Computed values

At the HSE06+D3 level, ZnSiSb2 in I-42d shows a net magnetic moment of 0.00 μB per formula unit.

At the TM level, Ti3WRu3Co in P4mm (remark: another spin order may be lower) shows a total spin moment per formula unit of 1.91 μB.

According to DFT-r2SCAN, TlTe in Fm-3m has a net moment of 0.00 μB/formula unit.

According to DFT-r2SCAN, Co6GeB2 in Immm has a net magnetisation per formula unit of 7.25 Bohr magnetons.